Calculated properties

PET-OMAD-S (machine-learned potential) run on HfScZn4 (P63mc) finished: cell volume = 191.4 Å³, number of atoms in the cell = 12
r2SCAN meta-GGA run on cubic K2LiAlF6 finished: unit-cell volume = 477.6 Å³, number of atoms in the cell = 40